Calculated properties

We ran r²SCAN with HSE06's shift on amorphous Ge23Sb11S66 (remark: a learned potential made the glass) and found that its refractive index at 1550 nm is 2.196. We ran r²SCAN with HSE06's shift on amorphous Ge–Te–Se–S (14 at.% Ge, 16 at.% Te, 23 at.% Se and 47 at.% S) (remark: a learned potential made the glass) and found that its refractive index at 1550 nm is 2.624.